Simulation summary

Formula, Symmetry, Theory, Remark, Result
Pt₂TeSe, "R3m, rhombohedral", r2SCAN+rVV10, -, V/N 21.2 Å^3/atom
VBr₂Cl, "Fddd, orthorhombic", r2SCAN+U, -, maximum altermagnetic spin splitting 0.14 eV; average altermagnetic spin splitting 0.032 eV; energy of the lowest non-altermagnetic order relative to the lowest altermagnetic order 2.6 meV per magnetic atom
FeVF₄, "Cmmm, orthorhombic", r2SCAN+U, -, theoretical band-gap energy 2.21 eV
AlGaP₂, "P4̄m2, tetragonal", LDA (VWN), doubtful: it includes the strain energy of another functional's geometry, AlP–GaP mixing energy (F4̄3m endmembers as reference) 4.361 meV per atom